First-principles data

PET-OMat-S (machine-learned potential) gives CSi$_{3}$ in P2/m, monoclinic a conventional cell volume of 110.6 Å³ and a number of formula units Z of 2.